Y2InP (R-3m)
functional: r2SCAN+rVV10
cell volume (hexagonal axes): 312.0 Å³
number of atoms in the cell: 12

RbGaH2 (Pnma)
functional: hybrid DFT (HSE06)
cell volume: 328.0 Å³
number of atoms in the cell: 16
volume per atom: 20.50 Å³

magnesium diazide (MgN6) (Fddd)
functional: DFT (PBEsol)
remark: doubtful: it relaxed to a cell whose proportions differ from the given one's by over 8%
cell volume: 985.0 Å³
number of atoms in the cell: 56

Ta2Nb3W (Cm)
functional: DFT (PBEsol)
cell volume: 206.3 Å³
number of formula units Z: 2
volume per atom: 17.19 Å³

LaMgCdGe2 (I-4m2)
functional: DFT (r2SCAN)
cell volume (10 atoms): 226.4 Å³
volume per atom: 22.64 Å³

PtSn4 (Ccce)
functional: DFT (r2SCAN)
cell volume (Z = 4): 479.9 Å³

ErPtBi (F-43m)
functional: DFT (PBEsol)
cell volume (12 atoms): 294.6 Å³
volume per atom: 24.55 Å³

P2O5 (P321)
functional: r2SCAN+rVV10
cell volume: 86.59 Å³
number of formula units Z: 1

SnGeO4 (Cmmm)
functional: PET-OMat-S (machine-learned potential)
cell volume: 134.0 Å³
number of formula units Z: 2

Rh3NiAl6 (Amm2)
functional: DFT (PBEsol)
cell volume (Z = 2): 268.1 Å³
volume per atom: 13.41 Å³

PbGe5Si2 (Pmm2)
functional: DFT (PBEsol)
cell volume (8 atoms): 191.2 Å³
volume per atom: 23.90 Å³

ruthenium diselenide (RuSe2) (P6_3/mmc)
functional: DFT-LDA
cell volume: 114.2 Å³
number of formula units Z: 2

CaAg2Ga2 (I4/mmm)
functional: DFT (r2SCAN)
cell volume: 204.7 Å³
number of atoms in the cell: 10

Ga3AlAs4 (P-4m2)
functional: PET-OMAD-S (machine-learned potential)
cell volume: 182.2 Å³
number of atoms in the cell: 8

WMn (Cmmm)
functional: MACE-MPA-0 (machine-learned potential)
cell volume: 55.93 Å³
number of atoms in the cell: 4

SrCaSnGeSe4 (P2/m)
functional: DFT (r2SCAN)
cell volume: 217.6 Å³
number of formula units Z: 1
volume per atom: 27.20 Å³

alpha-Bi2O3 (P21/c)
functional: SevenNet-l3i5 (machine-learned potential)
cell volume: 342.5 Å³
number of formula units Z: 4

lithium selenoindate (LiInSe2) (Fd-3m)
functional: DFT (r2SCAN)
cell volume: 1385 Å³
number of formula units Z: 16

AlW2MoO8 (P2/c)
functional: r2SCAN+U
cell volume: 259.9 Å³
number of formula units Z: 2

B3 zinc monoxide
functional: DFT (PBE)
cell volume (8 atoms): 98.57 Å³

cinnabar-type mercury(II) selenide
functional: PBE+D3(BJ)
cell volume: 155.5 Å³
number of atoms in the cell: 6
volume per atom: 25.92 Å³

CaFe4B4 (P4_2/n)
functional: DFT (r2SCAN)
cell volume (18 atoms): 190.4 Å³

Co2Ge3Sn (Aem2)
functional: DFT (PBEsol)
cell volume: 363.7 Å³
number of atoms in the cell: 24

BaHgO2 (R-3m)
functional: DFT (r2SCAN)
cell volume (hexagonal axes, 12 atoms): 286.2 Å³